GGA-PBEsol predicts that cubic ZrIrAgAl (#216) has a cell volume (16 atoms) of 264.5 Å³.
r²SCAN predicts that rhombohedral KPdCrF6 (#146) has a cell volume (hexagonal axes, 27 atoms) of 401.8 Å³ and a volume per atom of 14.88 Å³.